BaBr6Ge2 (C2/m) by HSE06 → computed band gap 2.7 eV